Calculated properties

| crystal | space group | theory | remark | net magnetisation per formula unit [μB] |
|---|---|---|---|---|
| Cr$_{2}$PbO$_{6}$ | P$\bar{3}$1m, trigonal | DFT-LDA | another spin order may be lower | 2.06 |
| CdNH$_{3}$F$_{2}$ | R3m, rhombohedral | r2SCAN meta-GGA | - | 0.00 |
| Eu5As2Te | I4/mcm | GGA-PBE | - | 36.99 |
| In$_{4}$Rh$_{2}$Hf$_{5}$ | Pbam, orthorhombic | r2SCAN meta-GGA | - | 0.00 |